Computed values

With PET-MAD-S 1.6 (machine-learned potential), we obtain for K2NaScF6 (P4/mmm) a cell volume V (10 atoms) of 151.0 Å³ and a volume per atom of 15.10 Å³.

With r2SCAN, we obtain for spinel Rh2CuS4 (Fd-3m, No. 227) a cell volume V (Z = 8) of 942.5 Å³.

Calculations on bcc elemental iron (Im-3m, No. 229) with SCAN yield a cell volume V of 23.11 Å³ and a number of atoms in the cell of 2.

Calculations on ScLiSi2O6 (C2/c, No. 15) with rigid-ion Morse (force field) yield a cell volume V (Z = 4) of 442.3 Å³ and a volume per atom of 11.06 Å³.

With PBE, we obtain for AlBr3 (P21/c) (remark: it relaxed far from the starting structure) a cell volume V of 758.7 Å³ and a number of atoms in the cell of 16.

With r2SCAN+U, we obtain for NiY2F8 (C2/m, No. 12) a cell volume V (Z = 2) of 285.8 Å³ and a volume per atom of 12.99 Å³.

With PET-OMAD-S (machine-learned potential), we obtain for MoNb2Ti (Fm-3m, No. 225) a cell volume V of 263.2 Å³ and a number of formula units Z of 4.

With PET-OMat-S (machine-learned potential), we obtain for L10 CoPt (P4/mmm) a cell volume V (2 atoms) of 26.89 Å³.